DFT results

According to r²SCAN with HSE06 band edges, P on S's site in sulvanite Cu3VS4 (P-43m) has a transition level above valence band (0/-1) of 0.94 eV and a transition level below conduction band (0/-1) of 1.10 eV. According to HSE06, a titanium interstitial (Ti(i)) in a-La2O3 (mean value for the sites sampled) (remark: this method failed its lab check; a learned potential made the glass) has a transition level above valence band (+4/+3) of 3.38 eV, a transition level below conduction band (+4/+3) of 1.40 eV, a transition level above valence band (+3/+2) of 3.66 eV, a transition level below conduction band (+3/+2) of 1.12 eV, a transition level above valence band (+2/+1) of 4.06 eV and a transition level below conduction band (+2/+1) of 0.71 eV.